r2SCAN+rVV10 gives monoclinic RbLiErCl5 (C2/c) a conduction-band effective mass of 1.60 m_e.

r2SCAN+rVV10 predicts that monoclinic C14H14CdN4S2 (P21/c) has an E_hull of 207 meV/atom, a crystal binding energy relative to isolated atoms of 4.82 eV per atom and a ρ of 1.76 g/cm3.

r2SCAN gives Pd7Ag (Fm-3m) a magnetic moment of 0.25 μB per atom.

HSE06 predicts that triclinic CaFe4(PO4)4 (P1) has a calculated Eg of 1.84 eV.

HSEsol predicts that CsCl-type PdAl ([110], [001] shear strain component = +1.12%) has a min. optical phonon freq. at Γ (imag. as negative) of 231.0 1/cm.

r2SCAN gives YbReN3 (C2/c) an atomic volume of 14.8 Å³/atom.

r2SCAN predicts that orthorhombic WPd3 (Pmmn) has a product of resistivity and electron mean free path along the least favourable axis of 31.1 ×10⁻¹⁶ Ω m².

r2SCAN gives layered LiCrO2 (R-3m) (spins alternating (11-20) planes) a magnetic moment of 0.00 μB per atom.

r2SCAN predicts that K4(H3PO4)(HSO4)2(SO4) (P1) has a Vzz at the P nucleus of -3.85 ×10²¹ V/m² and an asymmetry parameter of the electric field gradient at P of 0.51.

HSE06 gives the (101) surface of MgCuAs (P4/nmm) (ending in Mg over Cu, from the bulk band edges) an E_vac − E_VBM of 2.94 eV.

r2SCAN+U predicts that SrCrAmNbO6 (F-43m) has a formation energy per atom of -3.05 eV per atom.

CHGNet 0.3.0 (machine-learned potential) gives BaVAs2O8 (C2/m) (+1% biaxial strain in the (001) plane, other dimensions held) a ΔE vs. the undeformed cell of 1.106 meV/atom and an average in-plane normal stress (+ tensile, − compressive) of 1.096 GPa.